Simulation summary

Cs4Cu2Cd5S8 (C2), temperature: 300; PET-MAD, anharmonic (SCPH), on a structure that the potential relaxed and DFT didn't; lowest static phonon frequency in the supercell at room temperature (SCPH, machine-learned potential): 18 cm⁻¹; static frequency of the softest cell-doubling mode at room temperature (SCPH, machine-learned potential): 18 cm⁻¹; lowest static optical phonon frequency at Γ, if that mode is polar (SCPH, ML potential, 300 K): 27 cm⁻¹; lattice anharmonicity σ for thermal plus zero-point displacements at room temperature by SCPH with a machine-learning force field: 0.29; vibrational free energy at room temperature from SCPH with a machine-learned potential: -49.6 meV/atom; dynamical stabilization temperature (SCPH, machine-learned potential): 0.0 K